Task: estimate the r2SCAN meta-GGA result for Ta2Pd9Te in P4/mmm.
Answer: unit cell volume 191.4 Å³ and number of atoms in the cell 12